DFT results

Ca migration by the interstitial mechanism in Ca5Sn2As6 (space group Pbam) (charge: 2, path: the easiest) was studied in r2SCAN+rVV10 on a learned potential's paths, where its migration barrier equals 0.76 eV.
Within DFT-HSE06, K vacancy (V$_{K}$) diffusion in potassium iodide (KI) (rock-salt, singly negative) is found to have a migration barrier (one hop, over the shortest distance, 5.02 Å) of 0.56 eV.
Migration of the Fe interstitial in aluminium arsenide (AlAs) (space group F$\bar{4}$3m, no. 216) (zinc-blende, net charge 0, unpaired electrons: 2) was studied in DFT-r2SCAN, where its migration barrier (in all three dimensions) equals 0.70 eV.
Sc vacancy (V$_{Sc}$) diffusion in AlN$_2$Sc (space group Pmc2$_1$, no. 26) (ion charge: 3, path: the easiest) was studied in r2SCAN on a learned potential's paths, where its migration barrier equals 1.82 eV.
Within DFT-HSE06, migration of the S interstitial in boron monoarsenide (BAs) (zinc-blende, net charge 0) (remark: this method missed its lab check) is found to have a migration barrier (in all three dimensions) of 1.17 eV.
Migration of the Ge interstitial in zirconium(IV) silicate (ZrSiO$_4$) (space group I4$_1$/amd, no. 141) (zircon-type, net charge 0) was studied in DFT-r2SCAN, where its migration barrier (along [0 0 1]) equals 0.31 eV and its upper bound on the migration barrier (in all three dimensions) equals 1.29 eV.
Migration of the H interstitial in tin(IV) oxide (SnO$_2$) (rutile, singly positive) was studied in DFT-r2SCAN (remark: this method missed its lab check), where its migration barrier (along [0 0 1]) equals 0.76 eV.
Within DFT-r2SCAN, migration of the Na interstitial in carborundum (SiC) (space group F$\bar{4}$3m, no. 216) (3C, singly positive) is found to have a migration barrier (in all three dimensions) of 1.96 eV.
Within RPA+ on r2SCAN's orbitals, Cl migration by the interstitial mechanism in In2O3 (bixbyite, charge -1) (remark: this method missed its lab check) is found to have a migration barrier (in all three dimensions) of 1.96 eV.
Migration of the Cr interstitial in CrTaZr (space group Imma, no. 74) (path: the easiest) was studied in r2SCAN on a learned potential's paths, where its migration barrier equals 0.40 eV.
Within DFT-r2SCAN, migration of the Sb interstitial in zinc telluride (ZnTe) (space group F$\bar{4}$3m, no. 216) (zinc-blende, singly positive) is found to have a migration barrier (in all three dimensions) of 0.66 eV.
O migration by the vacancy mechanism in Ga2O3 (β-phase, charge +2) was studied in CCSD(T) embedded in RPA+ (remark: not checked against measurements), where its migration barrier (one hop, over the shortest distance, 2.61 Å) equals 1.64 eV.